Calculated properties

With r²SCAN, we obtain for V(Zr)^{×} in zirconium fluoride [P42/m, no. 84] (Zr-rich) a change in net magnetic moment of 0.0 Bohr magnetons.
Calculations on a neutral O vacancy in NiAl2O4 [Imma] (site 8i at 0.22 0.25 0.01, O-rich) with r2SCAN+U yield a change in net magnetic moment of 0.0 Bohr magnetons.
With r²SCAN, we obtain for V(Ba)^{×} in Ba2NF [R-3m, no. 166] (Ba-rich) a change in net magnetic moment of 0.0 Bohr magnetons.
With r2SCAN+U, we obtain for Vac(V)^{×} in iron tetrapolyvanadate [P21/c, no. 14] (site 4e at 0.25 0.22 0.67, V-rich) a change in net magnetic moment of 1 Bohr magnetons.
With r2SCAN+U, we obtain for V(Bi)^{×} in BiNi2BP2O10 [P21/m, no. 11] (Bi-rich) a change in net magnetic moment of 0.8 Bohr magnetons.
With r2SCAN+U, we obtain for V(O)^{×} in Sr4MnTiO8 [Cmmm, no. 65] (site 8o at 0.25 0 0.25, O-rich) a change in net magnetic moment of 2 Bohr magnetons.
Calculations on a neutral Nb vacancy in Ba2NbWO6 [Fm-3m] (Nb-rich) with r2SCAN+U yield a change in net magnetic moment of 1 Bohr magnetons.